Li2SrPuCl8 [P2/m] was studied in r2SCAN+rVV10, where its shortest Li–Cl bond length equals 2.37 Å, its shortest Pu–Cl bond length equals 2.54 Å and its shortest Sr–Cl bond length equals 2.80 Å.
Within r2SCAN, Tc6PdPt [P-6m2] is found to have a cell volume per atom of 14.3 Å^3/atom.